DFT results

formula	space group	theory	mass enhancement by DMFT	electronic heat capacity coefficient γ by DMFT, per formula unit [mJ/(mol K²)]	instantaneous local moment by DMFT [μB]	lasting local moment by DMFT [μB]	paramagnet's gap by DMFT [eV]
MnNbN	P4/nmm, #129	PBEsol+DMFT at 600 K, paramagnetic	3.86	44.4	2.57	1.73	0.0